First-principles data

Task: estimate the DFT (r2SCAN) result for Ca₂Pd₃Au₄ (space group Fmmm, no. 69).
Answer: imaginary part of the dielectric constant due to interband transitions at 0.5 eV 23, imaginary part of the dielectric constant due to interband transitions at 0.75 eV 36, imaginary part of the dielectric constant due to interband transitions at 1 eV 46, imaginary part of the dielectric constant due to interband transitions at 1.25 eV 34, imaginary part of the dielectric constant due to interband transitions at 1.5 eV 29 and imaginary part of the dielectric constant due to interband transitions at 2 eV 18